Computed values

Compound	Symmetry	System	Method	Result
interface between TaB and InP(001)	-	-	DFT-r2SCAN	interface energy 1.37 J/m²
K3Y3TeS8	R-3m	-	r2SCAN+rVV10	electrons per atom (filled shells, K 3p) 6.0; band centre from the valence band top (filled shells, K 3p) -13.06 eV; electrons per atom (filled shells, Y 4d) 1.7; electrons per atom (filled shells, Te 5s) 2.0; band centre from the valence band top (filled shells, Te 5s) -10.82 eV; electrons per atom (filled shells, Te 5p) 2.9
calcium palladium oxide (Ca2Pd3O8)	C2/m	evaluated at temperature T = 300 K	DFT-r2SCAN	frequency below which heat is carried in 100 nm grains (50%) 103 cm-1; frequency below which heat is carried in 100 nm grains (90%) 233 cm-1
zirconium ruthenium molybdenum oxide (Zr7RuMo8O32)	I-42m	-	r2SCAN+U	energy of formation -2.73 eV/atom
CsLi2(OH)3	P21/m	-	DFT-r2SCAN	volume 11.3 Å³/atom
zinc tin oxide (Zn3Sn2O7)	Cmc21	-	DFT-r2SCAN	energy above hull 55 meV/atom; cohesive energy 4.27 eV/atom; density 6.82 g/cm³; formation energy with spin-orbit coupling -1.694 eV/atom
Nb-Mn compound Nb5Mn	P4/mmm	-	DFT-r2SCAN	site moments (Mn) 2.87 μB
C5H5CdIN6O	P21/c	-	r2SCAN+rVV10	electron mass within layers 6.1 m_e; electron density of states mass 8.8 m_e; effective density of conduction states at 300 K 6.5e+20 per cm³; distance to the next conduction band 0.00 eV; hole mass 18 m_e; hole mass within layers 13 m_e